First-principles data

Q: What does DFT (r2SCAN) give for YAg7Zn5 [Imm2]?
A: The states at the Fermi level is 0.37 per eV per atom.

Q: What does DFT (r2SCAN) give for WNb$_4$Ta$_4$ [I4/mmm, tetragonal]?
A: The states at the Fermi level is 1.13 per eV per atom.

Task: estimate the DFT (r2SCAN) result for Rh$_2$NiCaC [P4/mmm, tetragonal].
Answer: states at the Fermi level 0.13 per eV per atom

Q: What does DFT (r2SCAN) give for Pt$_2$MgLaGe$_2$ [P$\bar{3}$m1, trigonal]?
A: The states at the Fermi level is 0.45 per eV per atom.

Task: estimate the DFT (r2SCAN) result for SnCu$_4$Y$_2$Ge$_3$ [P$\bar{4}$m2, tetragonal].
Answer: states at the Fermi level 0.33 per eV per atom

Task: estimate the DFT (r2SCAN) result for Pt5Ge2 [C2/c].
Answer: states at the Fermi level 0.39 per eV per atom

Q: What does DFT (r2SCAN) give for Ca4Au3Ge [I4/mmm]?
A: The states at the Fermi level is 0.43 per eV per atom.

Q: What does DFT (r2SCAN) give for AgPtMg$_6$ [R$\bar{3}$m, rhombohedral]?
A: The states at the Fermi level is 0.28 per eV per atom.

Q: What does DFT (r2SCAN) give for Ti$_2$ScYGe$_2$ [P4mm, tetragonal]?
A: The states at the Fermi level is 0.32 per eV per atom.

Q: What does DFT (r2SCAN) give for Cu$_4$Hf$_2$ScGe$_4$ [Immm, orthorhombic]?
A: The states at the Fermi level is 0.30 per eV per atom.

Task: estimate the DFT (r2SCAN) result for Cu$_6$Y$_2$Ca [P6/mmm, hexagonal].
Answer: states at the Fermi level 0.55 per eV per atom

Q: What does DFT (r2SCAN) give for FePt15Zn4 [P4/mmm]?
A: The states at the Fermi level is 0.81 per eV per atom.

Task: estimate the DFT (r2SCAN) result for Al$_3$Fe$_4$Mo [P4/mmm, tetragonal].
Answer: states at the Fermi level 0.56 per eV per atom

Task: estimate the DFT (r2SCAN) result for NiPtCuIn [F-43m].
Answer: states at the Fermi level 0.45 per eV per atom

Task: estimate the DFT (r2SCAN) result for PtNi$_2$Ge [I4/mcm, tetragonal].
Answer: states at the Fermi level 0.36 per eV per atom

Task: estimate the DFT (r2SCAN) result for InRh$_2$La [P4/mmm, tetragonal].
Answer: states at the Fermi level 0.23 per eV per atom

Task: estimate the DFT (r2SCAN) result for CrGaPt$_2$O$_8$ [Cmmm, orthorhombic].
Answer: states at the Fermi level 0.30 per eV per atom

Task: estimate the DFT (r2SCAN) result for Nb$_2$Hf$_4$C$_3$P$_3$ [C2/c, monoclinic].
Answer: states at the Fermi level 0.26 per eV per atom

Q: What does DFT (r2SCAN) give for Fe2Ge [P-62m]?
A: The states at the Fermi level is 0.40 per eV per atom.

Q: What does DFT (r2SCAN) give for Cd$_2$Tb [P6/mmm, hexagonal]?
A: The states at the Fermi level is 0.62 per eV per atom.

Q: What does DFT (r2SCAN) give for PdBaP$_2$ [Cmcm, orthorhombic]?
A: The states at the Fermi level is 0.31 per eV per atom.

Q: What does DFT (r2SCAN) give for Al$_3$Cu$_2$CoZr$_2$Hf [Amm2, orthorhombic]?
A: The states at the Fermi level is 0.69 per eV per atom.

Task: estimate the DFT (r2SCAN) result for In$_2$ZnMg$_3$ [P4/mmm, tetragonal].
Answer: states at the Fermi level 0.36 per eV per atom

Q: What does DFT (r2SCAN) give for Rh$_6$TiZr$_5$ [C2/m, monoclinic]?
A: The states at the Fermi level is 0.42 per eV per atom.